Calculated properties

formula & space group & case & theory & remark & result & experiment \\
\hline
Fe(110) on Mg2SiO4(100) (olivine structure) & - & - & r²SCAN+rVV10 with HSE06 band edges & - & E$_c$ − E$_F$ at the interface 3.01 eV & - \\
3C-SiC & - & C-site La (La$_\text{C}$) & r²SCAN with HSE06 band edges & further charges may be stable & trap depth E$_c$ − E$_t$ (+3/+2) 1.22 eV; trap level E$_t$ − E$_v$ (+2/+1) 1.86 eV; trap depth E$_c$ − E$_t$ (+2/+1) 0.37 eV; trap level E$_t$ − E$_v$ (+1/0) 1.91 eV; donor ionization energy (+1/0) 0.32 eV & - \\
monoclinic beryllium phosphide BeP$_2$ & P2$_1$/c, monoclinic & - & r²SCAN & - & volume per atom 16.3 Å³ per atom & - \\
cubic Si$_3$N$_4$ & - & T/K = 600 & r²SCAN & - & upper cut-off frequency enclosing 50% of the integrated spectral thermal conductivity κ(ω) for 100 nm grains 269 cm-1; upper cut-off frequency enclosing 90% of the integrated spectral thermal conductivity κ(ω) for 100 nm grains 564 cm-1 & - \\
La3ZnAlS7 & P63 & (11-20) surface, ending in La over S, from the bulk band edges & r²SCAN & - & surface ionisation energy 4.49 eV & - \\
monoclinic Sr-Ru-Cu-Zn compound Sr$_2$RuCuZn$_6$ & C2/m, monoclinic & (001) plane strained biaxially by +3%, remaining dimensions unchanged & r²SCAN & - & average nearest-neighbor distance ⟨d$_{NN}$⟩ 2.598 Å; min. Sr–1NN distance 3.375 Å; longest center-to-vertex distance in the Sr coordination polyhedron 4.343 Å & - \\
monoclinic cesium lead sulfide Cs$_4$PbS$_3$ & P2$_1$, monoclinic & - & r²SCAN+rVV10 & - & occupied S 3p band center relative to the valence band maximum -1.03 eV & - \\
perovskite MnSnO$_3$ & Pnma, orthorhombic & 119Sn Mössbauer resonance & r²SCAN & - & isomeric shift of Sn referred to CaSnO$_3$ or SnO$_2$ 0.11 mm/s; tin quadrupole splitting Δ -0.42 mm/s; EFG tensor eigenvalue V$_{zz}$ for Sn 4.99 ×10²¹ V/m²; η of the EFG at Sn 0.22 & - \\
tetragonal ordered Cd$_{0.4}$Hg$_{0.4}$Zn$_{0.2}$Se & I$\bar{4}$m2, tetragonal & +1% strain applied along the [001] axis & HSE & - & mean strain normal to the load axis -0.417 % & - \\
CaSe & F-43m & - & rMS-RPBEl & - & calculated energy band gap 3.85 eV & CaSe (NaCl type, Fm-3m): band gap = 3.85 eV (single crystal, 2 K, indirect, X conduction band to Gamma valence band) \\
SrCuSb & I41md & 121Sb Mössbauer spectrum & r²SCAN+rVV10 & - & antimony isomer shift referenced to InSb 1.96 mm/s; quadrupole coupling eQV_zz at the Sb site 4.41 mm/s; EFG tensor eigenvalue V$_{zz}$ for Sb -10.1 ×10²¹ V/m²; η of the EFG at Sb 0.04 & - \\
monoclinic NaHSO$_4$ & P2$_1$/c, monoclinic & - & r²SCAN & - & elastic modulus c$_{46}$ 1.4 GPa & - \\
Ti3NbB4 & Amm2 & - & r²SCAN & - & nearest-neighbour B–B distance 1.81 Å; shortest Ti–B bond length 2.36 Å; shortest Nb–B bond length 2.38 Å & - \\
arsenopyrite-type FeAsTe & - & - & r²SCAN & - & average static dielectric constant 30.7; mean energy ⟨ħω⟩ of the polar phonon modes 39 meV; mean phonon energy 25 meV & - \\
orthorhombic ordered LaIn$_{1.5}$Ga$_{0.5}$ & Fmmm, orthorhombic & - & r²SCAN & - & reflectivity at 450 nm 48 %; reflectivity at 550 nm 43 %; reflectivity at 633 nm 46 %; reflectivity at 650 nm 47 % & - \\
monoclinic SnTeS$_4$ & P2/c, monoclinic & - & r²SCAN+rVV10 & - & K$_0$ 32 GPa & - \\
monoclinic Ca-Ag-Sn compound Ca$_6$Ag$_2$Sn$_7$ & C2/m, monoclinic & - & r²SCAN & - & shear modulus 25.9 GPa; Young's modulus 65.5 GPa; Poisson's ratio 0.26; density 5.08 g/cm³; B 46.3 GPa; universal anisotropy index A^U 0.14 & - \\
orthorhombic Zr-Ta-Ga compound ZrTa$_2$Ga & Cmcm, orthorhombic & - & r²SCAN & - & optical dielectric constant (real part, 633 nm) -0.73; imaginary part of the dielectric function at 633 nm 17 & - \\
triclinic C$_{13}$H$_{15}$Cl$_2$NO$_3$Ru & P$\bar{1}$, triclinic & - & r²SCAN+rVV10 & - & modulus of the ruthenium nuclear quadrupole coupling e²Qq/h 94.6 MHz; highest Ru NQR frequency 27.5 MHz & - \\
BaMgAu4In2 & R-3m & - & r²SCAN & metallic, and in good metals electrons carry most of the heat & B/G 3.20; P-wave velocity V$_P$ 2.89 km/s; transverse sound velocity 1.36 km/s; mean acoustic wave velocity 1.53 km/s; θ$_D$ 159 K; minimum lattice thermal conductivity 0.38 W m-1 K-1 & - \\
TaNbCr2C2 & P3m1 & - & r²SCAN & - & DOS near E$_F$ (about ±0.4 eV) 0.496 states/eV per atom & - \\
sinoite (Si$_2$N$_2$O) & - & defect pair of a vacancy on the N sublattice and N-site C (V$_\text{N}$–C$_\text{N}$) & PBE0 & C_N–v_N can rearrange into a lower defect; v_N(0) can rearrange into a lower defect; v_N can rearrange into a lower defect & E$_b$ for (C$_\text{N}$–V$_\text{N}$)$^{-1}$ from C$_\text{N}^{-1}$ + V$_\text{N}^{0}$ (> 0 is attractive) 0.45 eV & - \\
hexagonal tungsten titanium carbide WTiC$_2$ & P$\bar{6}$, hexagonal & - & GGA-PBEsol & - & volume per atom 11.0 Å³ per atom & - \\
rock-salt InTe & - & In(3d5/2) photoemission peak & HSE & - & binding energy relative to the Fermi level 441.68 eV & - \\